First-principles data

When a (001) slab of cobalt phosphide Co<sub>2</sub>P [No. 62] is calculated with r²SCAN, the surface energy is 2.0 J m⁻².
When a (001) slab of BaLaSn intermetallic [No. 139] is calculated with r²SCAN, the surface energy is 0.3 J m⁻².
We ran r2SCAN+U on a (010) slab of ε-FeO(OH) and found that its surface energy is 0.6 J m⁻². In experiments on FeO(OH) (lepidocrocite (γ), Cmcm), the mean surface energy is 0.62 J/m² (surface enthalpy, unhydrated surface).
We ran BLYP on a (10-10) slab of Cr<sub>2</sub>Mn intermetallic [No. 164] (t<sub>film</sub> = 10.2 Å) (remark: doubtful: it includes the strain energy of another functional's geometry) and found that its surface energy is 2.3 J m⁻².
When a (001) slab of CaTi<sub>3</sub>Bi<sub>4</sub> intermetallic [No. 69] is calculated with r²SCAN, the surface energy is 0.3 J m⁻².
We ran r²SCAN on a (20-1) slab of V<sub>10</sub>Mn intermetallic [No. 12] (terminated by V over V, V, V, V and Mn) and found that its surface energy is 2.5 J m⁻².
We ran r2SCAN+rVV10 on a (20-1) slab of AgInTeSe [No. 9] and found that its surface energy is 0.4 J m⁻².
When a (311) slab of SrCaAlGeO<sub>6</sub> [No. 216] is calculated with r2SCAN+rVV10, the surface energy is 1.4 J m⁻².